DFT results

Formula	Symmetry	Case	Theory	Remark	Result
Li3CeBi2	P-3m1	-	r2SCAN shifted to the HSE06 gap	-	static refractive index n(0) 3.82; high-frequency dielectric constant ε∞ 14.6; optical constant n at 589 nm 4.03; long-wavelength refractive-index anisotropy 0.003; birefringence value (Δn) at λ = 589 nm 0.488; absorption threshold for vertical transitions at α = 1 μm⁻¹ 1.05 eV
PdFeHf₂Sb₂	I-42d	n-type carriers	HSE06 with spin–orbit coupling	-	thermopower S with 1e+18 carriers/cm³ at 300 K -524 μV/K; thermopower S with 1e+19 carriers/cm³ at 300 K -328 μV/K; thermopower S with 1e+20 carriers/cm³ at 300 K -149 μV/K; thermopower S with 1e+21 carriers/cm³ at 300 K -54 μV/K
Zn₂Sr₃O₄Cl₂	I4/mmm	-	r2SCAN shifted to the HSE06 gap	-	static refractive index n(0) 1.90; high-frequency dielectric constant ε∞ 3.59; optical constant n at 589 nm 1.94; long-wavelength refractive-index anisotropy 0.016; birefringence value (Δn) at λ = 589 nm 0.025; absorption threshold for vertical transitions at α = 1 μm⁻¹ 3.72 eV
Cu₂NiCoRu₂Ti₆	I4mm	-	DFT-PBEsol	-	aggregate shear-wave velocity VS 2.855 km s⁻¹; Debye temperature derived from elastic moduli 399.7 K
C17H14Cu2I2NP	P-1	-	r2SCAN+rVV10	-	electron effective mass me* at 7° from a 3.9 mₑ; electron effective mass me* at 18° from c 6.3 mₑ; me* at 18° from the (010) plane normal 9.2 mₑ
Mo₂WSe₄Te₂	P3m1	uniaxial [11-20] strain of +3.6%	SOGGA	-	electron effective mass m* 0.63 mₑ
Bi₈Ba₇O₂₄	P-4m2	-	DFT-r2SCAN	-	ρ 7.77 g/cm^3; E_compound − E_competing phases 9 meV/atom; cohesive energy per atom 4.45 eV atom⁻¹; total DOS at the Fermi energy 0.12 per eV per atom
baddeleyite-type HfO₂	-	substitutional sulfur on the oxygen site paired with substitutional silicon on the hafnium site (S_{O}–Si_{Hf})	DFT-HSE06	S_O–Si_Hf(+4) has rearranged away from the named sites; a level of S_O–Si_Hf may be missing	metastable (+4/+3) defect level above the top of the valence band 3.37 eV; metastable (+4/+3) defect level below the bottom of the conduction band 2.31 eV
V₃Si₂O₈	Pc	-	r2SCAN+U	-	V phonon band center 284 1/cm; Si phonon band center 568 1/cm; O phonon band center 512 1/cm
ZnCaSbF	P4/nmm	121Sb Mössbauer spectrum	DFT-r2SCAN	-	Sb isomer shift δ (vs. InSb) 0.90 mm/s; e²qQ for Sb -1.95 mm/s; EFG Vzz (Sb) 4.44 ×10²¹ V/m²; (Vxx − Vyy)/Vzz at the Sb site 0.00
CaZn₃C₄O₁₂	R32	(10-11)-oriented surface, terminated by O over O and C, from the bulk band edges	DFT-r2SCAN	-	E_vac − E_VBM 6.69 eV
GaIr₂Li₆	R-3m	-	DFT-r2SCAN	-	Bader volume averaged over Li sites 3.4 Å^3; Bader volume averaged over Ir sites 36.9 Å^3; Bader volume averaged over Ga sites 26.6 Å^3